We ran r2SCAN on Ni3Fe2VO8 (space group R-3m) and found that its calculated E_CBM − E_VBM over the mesh k-points only (may exceed the true E_g, taken as 0 if below 0.1 eV) is 0.64 eV.